Formula; Symmetry; Method; Result
As2TeSe2; C2/m, #12; r2SCAN+rVV10; "electron DOS effective mass 0.57 m_0; conduction-band effective DOS at 300 K 1.1e+19 cm⁻³; gap to the next-higher conduction band 0.33 eV; hole effective mass 0.52 m_0; hole DOS effective mass 0.92 m_0; effective density of states at the valence band edge at 300 K 2.2e+19 cm⁻³"
Ba2AsN2; C2/m, #12; r2SCAN+rVV10; "electron DOS effective mass 0.80 m_0; conduction-band effective DOS at 300 K 1.8e+19 cm⁻³; separation between the lowest conduction band and the next one of the same spin 0.40 eV; hole effective mass 1.5 m_0; hole DOS effective mass 1.7 m_0; effective density of states at the valence band edge at 300 K 5.7e+19 cm⁻³"
SrBaSbI; R3m, #160; r2SCAN+rVV10; "electron DOS effective mass 1.4 m_0; conduction-band effective DOS at 300 K 4.1e+19 cm⁻³; gap to the next-higher conduction band 1.14 eV; hole effective mass 4.0 m_0; hole DOS effective mass 7.3 m_0; effective density of states at the valence band edge at 300 K 4.9e+20 cm⁻³"
Li2Sc2HfS6; C2/m; r²SCAN; "electron DOS effective mass 1.6 m_0; conduction-band effective DOS at 300 K 5.1e+19 cm⁻³; gap to the next-higher conduction band 0.35 eV; hole effective mass 0.71 m_0; hole DOS effective mass 1.7 m_0; effective density of states at the valence band edge at 300 K 5.3e+19 cm⁻³"
MoTeS; R3m, #160; r2SCAN+rVV10; "electron DOS effective mass 2.3 m_0; conduction-band effective DOS at 300 K 8.5e+19 cm⁻³; gap to the next-higher conduction band 0.79 eV; hole effective mass 0.97 m_0; hole DOS effective mass 1.0 m_0; effective density of states at the valence band edge at 300 K 2.6e+19 cm⁻³"
strontium lead telluride Sr3PbTe4; P4/mmm, #123; r2SCAN+rVV10; "electron DOS effective mass 0.58 m_0; conduction-band effective DOS at 300 K 1.1e+19 cm⁻³; gap to the next-higher conduction band 0.30 eV; hole effective mass 0.27 m_0; hole DOS effective mass 1.1 m_0; effective density of states at the valence band edge at 300 K 2.9e+19 cm⁻³"
SrLaVO4; Cc; r2SCAN+U; "electron DOS effective mass 6.1 m_0; conduction-band effective DOS at 300 K 3.8e+20 cm⁻³; separation between the lowest conduction band and the next one of the same spin 0.00 eV; hole effective mass 3.7 m_0; hole DOS effective mass 8.6 m_0; effective density of states at the valence band edge at 300 K 6.3e+20 cm⁻³"
IrH2F6; P21/c; r2SCAN+rVV10; "electron DOS effective mass 33 m_0; conduction-band effective DOS at 300 K 4.8e+21 cm⁻³; separation between the lowest conduction band and the next one of the same spin 1.61 eV; hole DOS effective mass 32 m_0; effective density of states at the valence band edge at 300 K 4.5e+21 cm⁻³; separation of the two highest valence bands in the VBM spin channel 0.25 eV"
indium plutonium chloride InPuCl4; C2/c, #15; r2SCAN+rVV10; "electron DOS effective mass 5.0 m_0; conduction-band effective DOS at 300 K 2.8e+20 cm⁻³; separation between the lowest conduction band and the next one of the same spin 0.03 eV; opposite-spin CB edge relative to the overall CB minimum 1.65 eV; hole DOS effective mass 29 m_0; effective density of states at the valence band edge at 300 K 3.9e+21 cm⁻³"
C2H2O4·2H2O; P21/c, #14; r2SCAN+rVV10; "electron DOS effective mass 8.1 m_0; conduction-band effective DOS at 300 K 5.8e+20 cm⁻³; gap to the next-higher conduction band 0.00 eV; hole effective mass 8.2 m_0; hole DOS effective mass 16 m_0; effective density of states at the valence band edge at 300 K 1.6e+21 cm⁻³"
CdKB3O6; C2/c, #15; r²SCAN; "electron DOS effective mass 0.60 m_0; conduction-band effective DOS at 300 K 1.2e+19 cm⁻³; gap to the next-higher conduction band 1.16 eV; hole effective mass 3.2 m_0; hole DOS effective mass 5.8 m_0; effective density of states at the valence band edge at 300 K 3.5e+20 cm⁻³"
strontium nickel fluoride SrNiF4; P21/c, #14; r2SCAN+U; "electron DOS effective mass 16 m_0; conduction-band effective DOS at 300 K 1.6e+21 cm⁻³; separation between the lowest conduction band and the next one of the same spin 0.00 eV; hole effective mass 16 m_0; hole DOS effective mass 20 m_0; effective density of states at the valence band edge at 300 K 2.3e+21 cm⁻³"
cesium indium vanadium bromide Cs2InVBr6; Fm-3m, #225; r2SCAN+U+rVV10; "electron DOS effective mass 10 m_0; conduction-band effective DOS at 300 K 8.2e+20 cm⁻³; separation between the lowest conduction band and the next one of the same spin 0.98 eV; hole effective mass 0.43 m_0; hole DOS effective mass 0.74 m_0; effective density of states at the valence band edge at 300 K 1.6e+19 cm⁻³"
strontium cobalt tantalum oxide Sr3CoTaO7; Aea2, #41; r2SCAN+U; "electron DOS effective mass 1.3 m_0; conduction-band effective DOS at 300 K 3.7e+19 cm⁻³; separation between the lowest conduction band and the next one of the same spin 0.11 eV; hole effective mass 0.93 m_0; hole DOS effective mass 2.4 m_0; effective density of states at the valence band edge at 300 K 9.2e+19 cm⁻³"
thallium protactinium plutonium selenide Tl3PaPu3Se8; R-3m, #166; r2SCAN+rVV10; "electron DOS effective mass 15 m_0; conduction-band effective DOS at 300 K 1.5e+21 cm⁻³; separation between the lowest conduction band and the next one of the same spin 0.01 eV; hole effective mass 37 m_0; hole DOS effective mass 8.7 m_0; effective density of states at the valence band edge at 300 K 6.4e+20 cm⁻³"
strontium calcium fluoride SrCa2F7; C2/m, #12; r²SCAN; "electron DOS effective mass 23 m_0; conduction-band effective DOS at 300 K 2.7e+21 cm⁻³; hole effective mass 8.8 m_0; hole DOS effective mass 8.1 m_0; effective density of states at the valence band edge at 300 K 5.7e+20 cm⁻³; separation of the two highest valence bands in the VBM spin channel 0.06 eV"